r2SCAN meta-GGA run on Mg5ZnAl2 (Cmcm) finished: unscreened plasma energy of free electrons = 6.25 eV, least unscreened plasma energy over polarisations = 5.31 eV, lowest plasmon = 12.24 eV, plasmonic quality −ε1/ε2 at 633 nm = 2.5, sunlight absorbed by an opaque piece = 11 %, daylight through a 10 nm film = 18 %